{"formula": "wurtz-stannite Ag2CdGeS4", "case": "germanium on the cadmium site (Ge_Cd), Δμ at the growth limit of lowest defect ΔHf", "xc": "r2SCAN with HSE06 band edges", "remark": "further charges may be stable", "formation energy with Fermi level in mid gap [eV]": 0.69}
{"formula": "Ca2Ge7O16", "sg": "P-4b2", "case": "interstitial O, in the growth that favours it most", "xc": "r2SCAN with HSE06 band edges", "formation energy with Fermi level in mid gap [eV]": 2.87}
{"formula": "Y3ScO6", "sg": "Cmc2_1", "case": "zirconium-for-yttrium substitution (Zr_Y), Wyckoff position 8b at (0.2, 0.39, 0.05), most favourable chemical potential limit for the defect", "xc": "r2SCAN with HSE06 band edges", "formation energy with Fermi level in mid gap [eV]": -1.28}
{"formula": "Sr3Te2S", "sg": "I4/mmm", "case": "lanthanum-for-strontium substitution (La_Sr), at (0, 0, 0.34), Wyckoff 4e, for the growth condition that minimizes the defect's E_f", "xc": "r2SCAN+rVV10 with HSE06 band edges", "remark": "further charges may be stable", "formation energy with Fermi level in mid gap [eV]": -0.43}
{"formula": "double perovskite strontium yttrium tantalate", "case": "hydrogen interstitial (H_i), Δμ at the growth limit of lowest defect ΔHf", "xc": "r2SCAN with HSE06 band edges", "formation energy with Fermi level in mid gap [eV]": 0.82}
{"formula": "1T-zirconium(IV) sulfide", "case": "scandium-for-zirconium substitution (Sc_Zr), Δμ at the growth limit of lowest defect ΔHf", "xc": "r2SCAN+rVV10 with HSE06 band edges", "formation energy with Fermi level in mid gap [eV]": 0.55}
{"formula": "Na2PdP2O7", "sg": "C2/c", "case": "sodium on the palladium site (Na_Pd), Δμ at the growth limit of lowest defect ΔHf", "xc": "r2SCAN with HSE06 band edges", "remark": "further charges may be stable", "formation energy with Fermi level in mid gap [eV]": 0.63}
{"formula": "SrSnSi3O9", "sg": "P-6c2", "case": "tin on the strontium site (Sn_Sr), Δμ at the growth limit of lowest defect ΔHf", "xc": "r2SCAN with HSE06 band edges", "remark": "further charges may be stable", "formation energy with Fermi level in mid gap [eV]": 1.01}